* CHf₂N₃Zr₂ [P4/mmm]: GGA-PBEsol B_0 270 GPa
* Sr2Pa2O5Se2 [I4/mmm]: r2SCAN meta-GGA ΔE_hull 58 meV per atom, cohesive energy 6.49 eV per atom, mass density 6.20 g/cc, formation energy with SOC -3.275 eV per atom
* calcium lanthanum magnesium nitride (CaLa₂MgN) [P4/mmm]: r²SCAN+rVV10 wavelength of the reflectance dip 570 nm, dip reflectance 44 %
* intermetallic RuRh₂Pt₆ [C2/m]: r2SCAN meta-GGA volume scaling exponent of the magnetic moment 13.8, bulk modulus of elasticity 255 GPa
* PSe₄Y [P2₁/c]: r²SCAN with spin–orbit coupling VB spin splitting 0.00 meV, k-linear spin-splitting coefficient of the valence band 0.00 eV Å, energy separation of the spin-split conduction bands 0.00 meV, k-linear conduction-band spin-splitting coefficient 0.00 eV Å
* intermetallic Nb₁₂IrSn₃ [Pmmm], 193Ir nuclear gamma resonance (NGR) spectrum: r2SCAN meta-GGA Ir isomer shift δ (vs. Ir metal) 1.57 mm/s
* cesium vanadium iodide (CsVI₃) [P6₃/mmc]: r²SCAN+rVV10 largest atomic magnetic moment 2.61 μ_B, μ_0M_s 0.00 T, magnetic energy difference ΔE = E_other − E_FM (lowest-energy other order) -80 meV per magnetic atom; vs observed: ordered moment 1.6 μB (CsNiCl3 type, for V, extrapolated to 0 K)
* CaNi2PtAl2 [Cmmm]: PBEsol+DMFT largest long-lived d-shell local moment in the paramagnetic state 0.035 μ_B, largest instantaneous d-electron local moment 0.946 μ_B, quasiparticle mass enhancement 1.135